First-principles data

We ran PET-OMAD, anharmonic (SCPH), static frequency at 300 K (on a structure that the potential relaxed and DFT didn't) on SnGeTe2 (R-3m) (temperature: 300) and found that its lowest static optical phonon frequency at Γ (SCPH, ML potential, 300 K) is 39 1/cm.

When CsPbLuF6 (P-1) is calculated with PBE, the calculated direct gap E_g^dir is 4.85 eV.

When SnSe containing 10^19.6 Na atoms/cm³, grown at 550 °C and anion richness 1 (0 = anion-poor, 1 = anion-rich) is calculated with HSE (33% exact exchange), the acceptor depth is 0.00300 eV.

When CaMg2Bi2 (P-3m1) is calculated with PET-MAD-S 1.6 (machine-learned potential), the lowest zone-center optical phonon frequency (negative if imaginary) is 57.54 1/cm.